Within r2SCAN+rVV10, PdSiTe₄ in Cmc2₁ is found to have an interband contribution to ε_2 at 0.5 eV of 23, an interband contribution to ε_2 at 0.75 eV of 31, an interband contribution to ε_2 at 1 eV of 30, an interband contribution to ε_2 at 1.25 eV of 31, an interband contribution to ε_2 at 1.5 eV of 26 and an interband contribution to ε_2 at 2 eV of 28.
Within r2SCAN, Ba₂Zn₃Ga₅ in P4̄m2 is found to have an interband contribution to ε_2 at 3 eV of 15 and an interband contribution to ε_2 at 5 eV of 5.7.
Cr₂O₃F in Imma was studied in r2SCAN+U, where its interband contribution to ε_2 at 0.5 eV equals 8.7, its interband contribution to ε_2 at 0.75 eV equals 3.9, its interband contribution to ε_2 at 1 eV equals 3.6, its interband contribution to ε_2 at 1.25 eV equals 4.1, its interband contribution to ε_2 at 1.5 eV equals 2.7 and its interband contribution to ε_2 at 2 eV equals 1.5.
Within r2SCAN, Y3AgIn2 in P-3m1 is found to have an interband contribution to ε_2 at 0.5 eV of 46, an interband contribution to ε_2 at 0.75 eV of 20, an interband contribution to ε_2 at 1 eV of 20, an interband contribution to ε_2 at 1.25 eV of 26, an interband contribution to ε_2 at 1.5 eV of 26 and an interband contribution to ε_2 at 2 eV of 20.
SrRhAs₂ in Imm2 was studied in r2SCAN, where its interband contribution to ε_2 at 3 eV equals 11 and its interband contribution to ε_2 at 5 eV equals 6.8.
Within r2SCAN, ZnGa₈Al₂ in P4/mmm is found to have an interband contribution to ε_2 at 0.5 eV of 341, an interband contribution to ε_2 at 0.75 eV of 173, an interband contribution to ε_2 at 1 eV of 99, an interband contribution to ε_2 at 1.25 eV of 61, an interband contribution to ε_2 at 1.5 eV of 37 and an interband contribution to ε_2 at 2 eV of 17.
LaIrIn in C2/m was studied in r2SCAN, where its interband contribution to ε_2 at 0.5 eV equals 58, its interband contribution to ε_2 at 0.75 eV equals 49, its interband contribution to ε_2 at 1 eV equals 27, its interband contribution to ε_2 at 1.25 eV equals 22, its interband contribution to ε_2 at 1.5 eV equals 21 and its interband contribution to ε_2 at 2 eV equals 18.
Within r2SCAN, V₂Ni₆Pt in C2/m is found to have an interband contribution to ε_2 at 3 eV of 18 and an interband contribution to ε_2 at 5 eV of 5.7.
Within r2SCAN, Sr3Ac2N4 in C2/m is found to have an interband contribution to ε_2 at 0.5 eV of 6.9, an interband contribution to ε_2 at 0.75 eV of 6.1, an interband contribution to ε_2 at 1 eV of 6.4, an interband contribution to ε_2 at 1.25 eV of 5.2, an interband contribution to ε_2 at 1.5 eV of 4.2 and an interband contribution to ε_2 at 2 eV of 4.6.
Within r2SCAN, Ba₄Ag in Pm3̄m is found to have an interband contribution to ε_2 at 0.5 eV of 52, an interband contribution to ε_2 at 0.75 eV of 25, an interband contribution to ε_2 at 1 eV of 27, an interband contribution to ε_2 at 1.25 eV of 21, an interband contribution to ε_2 at 1.5 eV of 16 and an interband contribution to ε_2 at 2 eV of 5.1.
LaMnFeC2 in I-4m2 was studied in r2SCAN, where its interband contribution to ε_2 at 0.5 eV equals 39, its interband contribution to ε_2 at 0.75 eV equals 35, its interband contribution to ε_2 at 1 eV equals 29, its interband contribution to ε_2 at 1.25 eV equals 23, its interband contribution to ε_2 at 1.5 eV equals 23 and its interband contribution to ε_2 at 2 eV equals 17.
PtAu₂Zn₃ in P4/mmm was studied in r2SCAN, where its interband contribution to ε_2 at 3 eV equals 8.9 and its interband contribution to ε_2 at 5 eV equals 5.5.
Within r2SCAN, Y₂Ni₄IrAs₃ in P4̄m2 is found to have an interband contribution to ε_2 at 3 eV of 11 and an interband contribution to ε_2 at 5 eV of 8.4.
Within r2SCAN, BaC6 in P63/mmc is found to have an interband contribution to ε_2 at 0.5 eV of 28, an interband contribution to ε_2 at 0.75 eV of 8.5, an interband contribution to ε_2 at 1 eV of 4.1, an interband contribution to ε_2 at 1.25 eV of 2.2, an interband contribution to ε_2 at 1.5 eV of 1.2 and an interband contribution to ε_2 at 2 eV of 1.6.
ScAg₄In in P6/mmm was studied in r2SCAN, where its interband contribution to ε_2 at 0.5 eV equals 96, its interband contribution to ε_2 at 0.75 eV equals 46, its interband contribution to ε_2 at 1 eV equals 31, its interband contribution to ε_2 at 1.25 eV equals 19, its interband contribution to ε_2 at 1.5 eV equals 13 and its interband contribution to ε_2 at 2 eV equals 7.6.
LaCo₂Si₄ in Pnma was studied in r2SCAN, where its interband contribution to ε_2 at 0.5 eV equals 30, its interband contribution to ε_2 at 0.75 eV equals 23, its interband contribution to ε_2 at 1 eV equals 22, its interband contribution to ε_2 at 1.25 eV equals 23, its interband contribution to ε_2 at 1.5 eV equals 22 and its interband contribution to ε_2 at 2 eV equals 24.
Within r2SCAN, SrPd₂Ge in Pnma is found to have an interband contribution to ε_2 at 3 eV of 10 and an interband contribution to ε_2 at 5 eV of 4.7.
Within r2SCAN, AgGaSn in P4/nmm is found to have an interband contribution to ε_2 at 3 eV of 9.0 and an interband contribution to ε_2 at 5 eV of 2.6.
Ca₃Ag₂Ga₄ in C2/m was studied in r2SCAN, where its interband contribution to ε_2 at 0.5 eV equals 42, its interband contribution to ε_2 at 0.75 eV equals 32, its interband contribution to ε_2 at 1 eV equals 20, its interband contribution to ε_2 at 1.25 eV equals 19, its interband contribution to ε_2 at 1.5 eV equals 34 and its interband contribution to ε_2 at 2 eV equals 24.
Within r2SCAN, ZrSn2 in P6222 is found to have an interband contribution to ε_2 at 0.5 eV of 41, an interband contribution to ε_2 at 0.75 eV of 27, an interband contribution to ε_2 at 1 eV of 33, an interband contribution to ε_2 at 1.25 eV of 27, an interband contribution to ε_2 at 1.5 eV of 26 and an interband contribution to ε_2 at 2 eV of 23.
Within r2SCAN, BaZnAl₂ in R3̄m is found to have an interband contribution to ε_2 at 3 eV of 13 and an interband contribution to ε_2 at 5 eV of 4.6.
Sc₃Mg₂Ir in Cmmm was studied in r2SCAN, where its interband contribution to ε_2 at 3 eV equals 9.0 and its interband contribution to ε_2 at 5 eV equals 7.6.
Within r2SCAN, La2PtAu3 in Pmm2 is found to have an interband contribution to ε_2 at 0.5 eV of 41, an interband contribution to ε_2 at 0.75 eV of 30, an interband contribution to ε_2 at 1 eV of 21, an interband contribution to ε_2 at 1.25 eV of 18, an interband contribution to ε_2 at 1.5 eV of 15 and an interband contribution to ε_2 at 2 eV of 9.1.
NiAuBi in F-43m was studied in r2SCAN, where its interband contribution to ε_2 at 0.5 eV equals 38, its interband contribution to ε_2 at 0.75 eV equals 45, its interband contribution to ε_2 at 1 eV equals 25, its interband contribution to ε_2 at 1.25 eV equals 22, its interband contribution to ε_2 at 1.5 eV equals 26 and its interband contribution to ε_2 at 2 eV equals 28.